DFT results

r2SCAN with HSE06 band edges gives antisite mercury on the copper sublattice (HgCu) in tetragonal Cu2 Hg1 O4 (No. 88) (at the chemical potentials of the host's decomposition phases) a defect formation energy at mid-gap of 1.25 eV.
r2SCAN with HSE06 band edges gives calcium replacing zirconium (CaZr) in tetragonal zirconium oxide (under the most favorable growth conditions for the defect) (remark: further charges may be stable) a defect formation energy at mid-gap of 0.33 eV.
r2SCAN+rVV10 with HSE06 band edges gives a substitutional carbon atom (CP) in black elemental phosphorus (under the most favorable growth conditions for the defect) a defect formation energy at mid-gap of 1.71 eV.
r2SCAN with HSE06 band edges predicts that the lithium self-interstitial (Li_i) in beta-LiAsSe2 (under the most favorable growth conditions for the defect) has a defect formation energy at mid-gap of 0.54 eV.
r2SCAN with HSE06 band edges predicts that Cu vacancy in KCu4AsS4 (P21) (site 2a at 0.13 0.49 0.39, in the growth that favours it most) has a defect formation energy at mid-gap of 0.03 eV.
r2SCAN with HSE06 band edges gives antisite aluminum on the indium sublattice (AlIn) in orthorhombic ordered In0.5Al0.5N (No. 26) (at the chemical potentials of the host's decomposition phases) a defect formation energy at mid-gap of 0.25 eV.
r2SCAN+rVV10 with HSE06 band edges predicts that tin replacing antimony (SnSb) in rhombohedral Sb2 Se2 Te1 (No. 160) (Wyckoff site 3a, (x, y, z) = (0, 0, 0.21), atomic chemical potentials minimizing the defect formation energy) has a defect formation energy at mid-gap of -0.03 eV.
r2SCAN+rVV10 with HSE06 band edges gives interstitial S in Zr2SeS3 (C2/m) (in the growth that favours it most) (remark: further charges may be stable) a defect formation energy at mid-gap of 1.39 eV.
r2SCAN with HSE06 band edges predicts that aluminum replacing magnesium (AlMg) in lithium niobate-type magnesium metatitanate (under the most favorable growth conditions for the defect) (remark: further charges may be stable) has a defect formation energy at mid-gap of -1.05 eV.
r2SCAN with HSE06 band edges predicts that interstitial H in Sr3CaO4 (Cmmm) (in the growth that favours it most) has a defect formation energy at mid-gap of 1.06 eV.
r2SCAN with HSE06 band edges predicts that a boron vacancy (VB) in monoclinic B2 O6 Ti1 Zn1 (No. 14) (under the most favorable growth conditions for the defect) has a defect formation energy at mid-gap of 3.16 eV.
r2SCAN+rVV10 with HSE06 band edges gives selenium replacing chlorine (SeCl) in orthorhombic Be2 Cl6 Te7 (No. 58) (lattice site 8h, frac. coords 0.14 0.15 0.15, host decomposition products as atomic reservoirs) a defect formation energy at mid-gap of 0.81 eV.
r2SCAN with HSE06 band edges predicts that Cl on O's site in RbZn2(HPO4)(PO4) (P-1) (site 2i at 0.46 0.73 0.98, in the growth that favours it most) has a defect formation energy at mid-gap of 2.00 eV.
r2SCAN+rVV10 with HSE06 band edges gives fluorine replacing selenium (FSe) in trigonal Ag1 Ga1 P2 Se6 (No. 163) (under the most favorable growth conditions for the defect) a defect formation energy at mid-gap of 1.03 eV.
r2SCAN+rVV10 with HSE06 band edges predicts that an interstitial hydrogen atom (H_i) in monoclinic Se5 Si2 Sr2 (No. 14) (under the most favorable growth conditions for the defect) (remark: further charges may be stable) has a defect formation energy at mid-gap of 1.71 eV.
r2SCAN with HSE06 band edges gives silicon replacing aluminum (SiAl) in chalcopyrite Ga0.5Al0.5As (under the most favorable growth conditions for the defect) a defect formation energy at mid-gap of 0.47 eV.
r2SCAN+rVV10 with HSE06 band edges gives the antimony self-interstitial (Sb_i) in wurtzite aluminium antimonide (under the most favorable growth conditions for the defect) a defect formation energy at mid-gap of 2.94 eV.
r2SCAN+rVV10 with HSE06 band edges gives an arsenic vacancy (VAs) in monoclinic As1 In3 P2 (No. 9) (under the most favorable growth conditions for the defect) (remark: further charges may be stable) a defect formation energy at mid-gap of 2.08 eV.
r2SCAN with HSE06 band edges predicts that fluorine replacing oxygen (FO) in triclinic MgMoO4·H2O (No. 2) (2i site at (0.14, 0.63, 0.83), under the growth conditions most favorable for the defect) has a defect formation energy at mid-gap of 0.81 eV.
r2SCAN+rVV10 with HSE06 band edges predicts that a sulfur vacancy (VS) in monoclinic As1 Bi2 S2 (No. 12) (4i site at (0.33, 0, 0.42), under the growth conditions most favorable for the defect) has a defect formation energy at mid-gap of 0.88 eV.
r2SCAN with HSE06 band edges predicts that antisite barium on the silver sublattice (BaAg) in orthorhombic Ag1 Ba1 S3 Sc1 (No. 62) (under the most favorable growth conditions for the defect) has a defect formation energy at mid-gap of 3.72 eV.
r2SCAN with HSE06 band edges predicts that the strontium self-interstitial (Sr_i) in trigonal As2 O6 Sr1 (No. 162) (under the most favorable growth conditions for the defect) (remark: further charges may be stable) has a defect formation energy at mid-gap of 3.81 eV.
r2SCAN+rVV10 with HSE06 band edges gives Se vacancy in W2MoTe2Se4 (P-6m2) (site 2h at 1/3 2/3 0.25, in the growth that favours it most) a defect formation energy at mid-gap of 2.65 eV.
r2SCAN with HSE06 band edges predicts that a sulfur vacancy (VS) in tetragonal Ag1 Cd2 Ga1 S4 (No. 121) (under the most favorable growth conditions for the defect) has a defect formation energy at mid-gap of 1.95 eV.